Simulation summary

KGaSnTe₃ (Cmcm)
functional: r2SCAN+rVV10
mean Bader charge (K): 0.81 e
mean Bader charge (Ga): 0.62 e
mean Bader charge (Sn): 0.75 e
mean Bader charge (Te): -0.73 e

Dy₆Co₂Ga (Immm)
functional: r²SCAN
mean Bader charge (Dy): 0.94 e
mean Bader charge (Co): -1.80 e
mean Bader charge (Ga): -2.03 e

L21 ErAg₂In
functional: r²SCAN
mean Bader charge (Er): 1.58 e
mean Bader charge (Ag): -0.75 e
mean Bader charge (In): -0.08 e

Y₃FePt₁₂ (P4/mmm)
functional: r²SCAN
mean Bader charge (Y): 1.80 e
mean Bader charge (Fe): 1.06 e
mean Bader charge (Pt): -0.54 e

C₁₆H₁₀BrN₄O₃Re (P1̄)
functional: r2SCAN+rVV10
mean Bader charge (Re): 1.45 e
mean Bader charge (C): 0.45 e
mean Bader charge (O): -1.22 e
mean Bader charge (N): -1.34 e
mean Bader charge (H): 0.10 e
mean Bader charge (Br): -0.62 e

YBi₂Cu₂O₄Se₂ (I4/mmm)
functional: r²SCAN
mean Bader charge (Y): 2.29 e
mean Bader charge (Bi): 1.83 e
mean Bader charge (Cu): 0.43 e
mean Bader charge (O): -1.32 e
mean Bader charge (Se): -0.76 e

IrSiS (P2₁/c)
functional: r²SCAN
mean Bader charge (Ir): -1.05 e
mean Bader charge (Si): 1.85 e
mean Bader charge (S): -0.80 e

Nb3Au (P4/mmm)
functional: r²SCAN
mean Bader charge (Nb): 0.45 e
mean Bader charge (Au): -1.34 e

SrNiZn₂ (R3̄m)
functional: r²SCAN
mean Bader charge (Sr): 1.35 e
mean Bader charge (Ni): -0.69 e
mean Bader charge (Zn): -0.33 e

BaSrCaZn (P4mm)
functional: r²SCAN
mean Bader charge (Ba): 0.19 e
mean Bader charge (Sr): 0.91 e
mean Bader charge (Ca): 0.73 e
mean Bader charge (Zn): -1.82 e

tricopper silicide (Pmm2)
functional: r²SCAN
mean Bader charge (Cu): -0.02 e
mean Bader charge (Si): 0.05 e

Sc₂PdGe (Fm3̄m)
functional: r²SCAN
mean Bader charge (Sc): 1.54 e
mean Bader charge (Pd): -1.52 e
mean Bader charge (Ge): -1.56 e